Calculated properties

DFT-r2SCAN predicts that Fe₆₂Zr₂₀P₁₈ glass (remark: a learned potential made the glass) has a density ρ of 6.91 g/cm³.

DFT-r2SCAN predicts that LiThNS (R-3m) has a density ρ of 6.608 g/cm³, a mean nearest-neighbour (NN) spacing of 2.412 Å, a lattice parameter a of 4.023 Å, a lattice parameter c of 30.67 Å and an average S-site bond length (4 nearest neighbors) of 2.456 Å.

r²SCAN+rVV10 gives Bi₂O₃-PbO glass (molar ratio 37.9:62.1) (remark: a learned potential made the glass; the cells have voids) a density ρ of 8.23 g/cm³.

HSE06+D3 predicts that NdFeTe3 (P4/nmm) has a density ρ of 7.06 g/cm³.

r²SCAN+U gives triclinic Ca₂NiMoO₆ (P-1) a density ρ of 4.28 g/cm³ and a ΔE vs. competing phases of 123 meV/atom.

DFT-r2SCAN predicts that triclinic SrRuO₃(O₂) (P-1) has a density ρ of 4.38 g/cm³, a ΔE vs. competing phases of 96 meV/atom and an E_coh per atom of 4.64 eV/atom.

DFT-r2SCAN gives trigonal Ba₂C₆N (P-3m1) a density ρ of 4.44 g/cm³, a ΔE vs. competing phases of 35 meV/atom, an E_coh per atom of 6.34 eV/atom and a N(EF) of 0.17 per eV per atom.

r²SCAN+rVV10 gives Sb₆₀Se₄₀ glass (remark: a learned potential made the glass) a density ρ of 5.70 g/cm³.

r²SCAN+rVV10 predicts that Te₇₂Ge₂₀Se₈ glass (remark: a learned potential made the glass) has a density ρ of 5.39 g/cm³.

r²SCAN+rVV10 gives Ge₃₃Te₃₁As₃₀Sb₆ glass (remark: a learned potential made the glass) a density ρ of 5.42 g/cm³.

DFT-r2SCAN gives tetragonal ordered CdW₀.₅Mo₀.₅O₄ (I-4) a density ρ of 7.03 g/cm³, a ΔE vs. competing phases of 13 meV/atom and an E_coh per atom of 5.20 eV/atom.

DFT-r2SCAN gives Co4NiGa5 (P4/m) a density ρ of 9.06 g/cm³, a ΔE vs. competing phases of 12 meV/atom, an E_coh per atom of 4.00 eV/atom and a N(EF) of 0.28 per eV per atom.